First-principles data

ferroelectric NbLiO3 [R3c], Li self-interstitial by r²SCAN with HSE06 band edges (remark: further charges may be stable) → unpaired electron number in the q = +1 state 0.00, unpaired electron number in the q = 0 state 1
Sc2BaSi3O10 [P21/m], antisite Sc on the Ba sublattice by r²SCAN with HSE06 band edges → unpaired electron number in the q = +1 state 0.00, unpaired electron number in the q = 0 state 1, unpaired electron number in the q = -2 state 1, unpaired electron number in the q = -3 state 0.00
wolframite-type NbScO4 [P2/c], vacant Sc site by r²SCAN with HSE06 band edges (remark: further charges may be stable) → unpaired electron number in the q = +2 state 1, unpaired electron number in the q = +1 state 0.00, unpaired electron number in the q = -3 state 0.00
defect chalcopyrite Al2HgSe4, Mn atom occupying an Al lattice site, Wyckoff 2c, x = 0, y = 0.5, z = 0.25 by r²SCAN with HSE06 band edges (remark: further charges may be stable) → unpaired electron number in the q = +2 state 2, unpaired electron number in the q = +1 state 3, unpaired electron number in the q = 0 state 4, unpaired electron number in the q = -1 state 5